Computed values

Within r2SCAN, bcc copper is found to have a states at the Fermi level of 0.30 per eV per atom. tetragonal Rh2PdSn2 (P4/mbm) was studied in r2SCAN, where its states at the Fermi level equals 0.38 per eV per atom. Within r2SCAN, tetragonal CrGeON (P4/mmm) is found to have a states at the Fermi level of 0.31 per eV per atom. tetragonal SrMg2Ni2 (I4/mmm) was studied in r2SCAN, where its states at the Fermi level equals 0.51 per eV per atom. Within r2SCAN+rVV10, triclinic Hg2HfCl5 (P-1) is found to have a states at the Fermi level of 0.062 per eV per atom. tetragonal TaCo2Rh (P4/mmm) was studied in r2SCAN, where its states at the Fermi level equals 0.68 per eV per atom. Within r2SCAN, monoclinic Sc2Mn2GeSiC (Cm) is found to have a states at the Fermi level of 0.47 per eV per atom. Within r2SCAN, tetragonal CaPtZnSi2 (I-4m2) is found to have a states at the Fermi level of 0.28 per eV per atom. Within r2SCAN, tetragonal VWRu2 (P4/mmm) is found to have a states at the Fermi level of 0.58 per eV per atom. cubic TiRuRhZn (F-43m) was studied in r2SCAN, where its states at the Fermi level equals 0.69 per eV per atom. tetragonal Pt15ZnSn4 (P4/mmm) was studied in r2SCAN, where its states at the Fermi level equals 0.43 per eV per atom. Within r2SCAN, orthorhombic Ti6Zn5Sn (Cmmm) is found to have a states at the Fermi level of 0.38 per eV per atom. Within r2SCAN, monoclinic Pd2Au3Sn8 (P2/m) is found to have a states at the Fermi level of 0.37 per eV per atom. Within r2SCAN, tetragonal La2PtCu4Ga3 (P-4m2) is found to have a states at the Fermi level of 0.54 per eV per atom. Within r2SCAN+rVV10, orthorhombic Fr2CuCrSe4 (Fddd) is found to have a states at the Fermi level of 0.56 per eV per atom. Within r2SCAN, orthorhombic La2Sn (Pnma) is found to have a states at the Fermi level of 0.74 per eV per atom. CaPd4P2 (Cmmm) was studied in r2SCAN, where its states at the Fermi level equals 0.36 per eV per atom. tetragonal LaAuAl5 (P4/mmm) was studied in r2SCAN, where its states at the Fermi level equals 0.28 per eV per atom. hexagonal LaCuGe (P-6m2) was studied in r2SCAN, where its states at the Fermi level equals 0.45 per eV per atom. Within r2SCAN, hexagonal LaNiSi (P63/mmc) is found to have a states at the Fermi level of 0.89 per eV per atom. tetragonal Pd4CuAg (P4/mmm) was studied in r2SCAN, where its states at the Fermi level equals 0.89 per eV per atom. orthorhombic CaNi2Ga3 (Cmcm) was studied in r2SCAN, where its states at the Fermi level equals 0.48 per eV per atom. Y2SbO2 (I4/mmm) was studied in r2SCAN, where its states at the Fermi level equals 0.13 per eV per atom. orthorhombic Y6GeSe4 (Cmcm) was studied in r2SCAN+rVV10, where its states at the Fermi level equals 0.53 per eV per atom.